GeSi₇ [P4̄3m] | r2SCAN meta-GGA | magnetic moment per formula unit: 0.00 μB
Co₃Al₃Pt₂Ir₄ [I4/mmm] | r2SCAN-L (remark: another spin order may be lower) | magnetic moment per formula unit: 4.40 μB
Th6Mn23-type Fe₂₃Lu₆ [Fm3̄m] | r2SCAN meta-GGA | magnetic moment per formula unit: 54.28 μB
HfN [Pm-3m] | r2SCAN meta-GGA | total spin moment: 0.2 μB/formula unit
MnNb₂Si₆ [C222] | DFT (PBEsol) (remark: another spin order may be lower) | net moment: 0.92 μB/formula unit
Er12Os7 [P-3] | r2SCAN meta-GGA (remark: 4f moments left out) | magnetic moment per formula unit: 0.00 μB
TaNiSr₂O₆ [Fm3̄m] | PBE+U | total magnetic moment: 1.03 μB/formula unit
PtRh₂Cr [C2/m] | BLYP (remark: another spin order may be lower) | total magnetic moment per formula unit: 1.73 μB
Bi₄Ni₃Ac₃ [I4̄3d] | r2SCAN meta-GGA (remark: the magnetic order is undecided) | total spin moment: 0.5 μB/formula unit
Yb₄SrO₅ [R3̄m] | r2SCAN meta-GGA | magnetic moment: 0.00 μB per formula unit
Cs2Be2PtSe4 [C2/m] | r2SCAN meta-GGA | net moment per formula unit: 0.00 μB
MgAl₂S₄ (magnesium thioaluminate) [I4̄] | r2SCAN meta-GGA | magnetic moment: 0.00 μB per formula unit